Calculated properties

Formula  Symmetry  Theory  Remark  Magnetic moment per formula unit [μB]
tetragonal Mn-Fe-Ni compound MnFeNi6  P4/mmm  RPBE  -  10.17
orthorhombic CrNb2CN2  Immm  GGA-PBEsol  another spin order may be lower  1.99
orthorhombic barium platinum iridium nitride (Ba2PtIrN2)  Pmmm  r²SCAN  -  0.00
orthorhombic strontium cerium oxide (SrCeO3)  Pnma  HSE  -  0.00
monoclinic SrAlGeN3  P21  r²SCAN  -  0.00
monoclinic Li3SbNi2O6  C2/m  r2SCAN+rVV10  other calculations of this phase find no net moment  4.00
2H-CuCoO2  -  r2SCAN+U  -  0.00
tetragonal chromium iron nickel arsenide (Cr6Fe8Ni8As7)  I-42m  GGA-PBE  -  0.00
RbCd4S4Cl  P3m1  r²SCAN  -  0.00
tetragonal thorium zirconium antimonide (ThZrSb)  P4/nmm  r2SCAN+rVV10  -  0.00
rhombohedral CsCa(OH)3  R3c  r²SCAN  -  0.00
monoclinic MgZn2Al3Sb3Te3  P21  r2SCANh  -  0.00
orthorhombic Mn-Pd-Cu compound MnPd2Cu5  Pbam  r²SCAN  -  0.00
PmSI  Pmmn  rev-vdW-DF2  4f moments left out  0.00
triclinic Li2CuP4O12  P-1  r2SCAN+U  -  1.00
LiCuFeSnS4  Pm  r²SCAN  -  0.00